Simulation summary

With r²SCAN, we obtain for TlCuZrSe2S (Cmcm) an energy above hull of 0.0 meV/atom, a cohesive energy of 4.37 eV/atom, a density of 6.60 g/cm³ and a formation energy with spin-orbit coupling of -1.062 eV/atom.

With r²SCAN, we obtain for Cd₃O₈V₂ (Cmce) an energy above hull of 1 meV/atom, a cohesive energy of 4.75 eV/atom and a density of 5.43 g/cm³.

With r2SCAN+U, we obtain for Li₂NpO₃ (Cmmm) an energy above hull of 27 meV/atom and a density of 6.56 g/cm³.

Calculations on FeS (Cmme) with r2SCAN+rVV10 yield an energy above hull of 0.0 meV/atom, a cohesive energy of 4.53 eV/atom and a density of 3.98 g/cm³. In the lab, FeS (phase not stated) shows a cohesive energy of 792 kJ/mol (heats of formation). In the lab, FeS (troilite, P-62c) shows a density of 4.7 g/cm³.

Calculations on La₂O₆PdRh (C2/m) with r²SCAN yield an energy above hull of 71 meV/atom, a cohesive energy of 5.69 eV/atom and a density of 7.25 g/cm³.

With r2SCAN+rVV10, we obtain for (H3O)2GeF6·2H2O (P21/c) an energy above hull of 0.0 meV/atom, a cohesive energy of 3.73 eV/atom and a density of 2.33 g/cm³.

Calculations on CaCuGdSSe₂ (Cmcm) with r²SCAN yield an energy above hull of 8 meV/atom, a cohesive energy of 4.77 eV/atom and a density of 5.57 g/cm³.

With r2SCAN+U, we obtain for CoF₄Mg (I4₁md) an energy above hull of 2 meV/atom and a density of 3.91 g/cm³.